Simulation summary

Task: estimate the r2SCAN+U result for Cr4O9P2 [P21/c].
Answer: net spin moment 0.00 μB per atom

Q: What does r2SCAN with HSE06 band edges give for Zr on Tb's site in LiTbSe2 [R-3m] (remark: further charges may be stable)?
A: The zero-phonon line (ZPL) for hole capture at q = 0 is 1.85 eV, the relaxation energy for hole capture in charge state 0 is 0.36 eV, the average phonon energy for hole capture in charge state 0 is 23 meV, the S (Huang–Rhys, lower bound) for h⁺ capture at q = 0 is 15.5, the classical barrier ΔEb for non-radiative hole capture in the 0 charge state is 1.55 eV and the emission peak energy for radiative hole capture in charge state 0 is 1.49 eV.

Task: estimate the r2SCAN+rVV10 result for CuPt3O8 [R-3m].
Answer: vibrational free energy F_vib at T = 50 K 74 meV/atom, vibrational free energy F_vib at T = 100 K 73 meV/atom, vibrational free energy F_vib at T = 200 K 65 meV/atom, vibrational free energy F_vib at T = 298 K 51 meV/atom, vibrational free energy F_vib at T = 600 K -26 meV/atom and vibrational free energy F_vib at T = 1000 K -183 meV/atom

Task: estimate the r²SCAN result for Ti2Fe4Ga3 intermetallic [P-3m1].
Answer: Fe–Fe nearest-neighbor distance 2.40 Å, shortest Fe–Ga bond length 2.45 Å and shortest Ti–Fe bond length 2.45 Å

Task: estimate the r²SCAN result for the lanthanum nickel silicide LaNi2Si2 [I4/mmm].
Answer: r.m.s. band velocity at the Fermi level 0.48 ×10⁶ m/s, ħω_ln 16 meV, λ-weighted rms phonon frequency √⟨ω²⟩ 20 meV, λ⟨(ħω)²⟩ 190 meV², phonon energy at which the cumulative electron-phonon coupling λ(ω) reaches half its total 14 meV and maximum phonon energy 42 meV

Task: estimate the HSE06+SOC result for holes in NaMgAs [P4/nmm].
Answer: Seebeck coefficient at 300 K and a carrier concentration of 1e+18 cm⁻³ 528 μV K⁻¹, Seebeck coefficient at 300 K and a carrier concentration of 1e+19 cm⁻³ 341 μV K⁻¹, Seebeck coefficient at 300 K and a carrier concentration of 1e+20 cm⁻³ 193 μV K⁻¹ and Seebeck coefficient at 300 K and a carrier concentration of 1e+21 cm⁻³ 69 μV K⁻¹

Task: estimate the r²SCAN result for Sc4IrCu2In intermetallic [C2/m].
Answer: cell volume per atom 18.3 Å3/atom

Task: estimate the r2SCAN+U result for Co2O3H3Br [C2/m] (absolute temperature 300 K).
Answer: third-order anharmonic force in classically sampled thermal configurations as a percent of the harmonic force 19

Task: estimate the r²SCAN result for a (010) slab of MnPt5Ni6 intermetallic [Cmmm] (5.6 Å thick layer).
Answer: net spin moment 1.02 μB per atom

Q: What does GGA-PBEsol give for the copper silver indium sulfide CuAgIn2S4 [I-4] (remark: doubtful: the result may have an error that comes from the set-up or the analysis)?
A: The mean linear thermal expansivity at 300 K is 5.050 10⁻⁶/K.

Q: What does r2SCAN+rVV10 with HSE06 band edges give for Ti vacancy in CuTiPSe5 [P-1] (site 2i at 0.23 0.5 0.5) (remark: further charges may be stable)?
A: The emission FWHM at 300 K for electron capture in charge state -1 is 0.23 eV.

Q: What does r²SCAN give for a (0001) film of Sc6Sn2O (about 10 Å thick (on the ordered crystal's own axes), with Al for the outermost Sc)?
A: The density of states within about 0.2 eV of the Fermi energy is 0.691 states/eV per atom.

Task: estimate the r2SCAN+rVV10 result for Pb2Br3F [C2/m].
Answer: avg. Bader charge (Pb) 1.30 e, avg. Bader charge (Br) -0.59 e and avg. Bader charge (F) -0.82 e

Task: estimate the r2SCAN+U result for Li2MnCr3O8 [C2/m].
Answer: net spin moment 0.36 μB per atom

Q: What does r²SCAN give for wurtzite-derived Mg2PN3 (+2% (100) biaxial strain)?
A: The strain energy is 7.699 meV/atom and the average in-plane stress (tensile positive) is 5.970 GPa.

Task: estimate the r²SCAN result for the tantalum cobalt phosphide Ta5Co4P4 [I4/m].
Answer: plasma energy ħω_p 1.85 eV, RMS Fermi velocity 1.77 ×10⁵ m/s, ρλ 28.0 ×10⁻¹⁶ Ω m², ωp,min 1.77 eV, largest principal value of ωp 1.99 eV and ρλ product along the best axis 22.8 ×10⁻¹⁶ Ω m²